Mo3Ru4W [P-6m2] was studied in MACE-MPA-0 (machine-learned potential), where its unit-cell volume equals 119.5 Å³, its number of formula units Z equals 1 and its volume per atom equals 14.93 Å³. Within SevenNet-l3i5 (machine-learned potential), BaTa2O6 [Pbam] is found to have a unit-cell volume of 258.0 Å³ and a number of formula units Z of 2.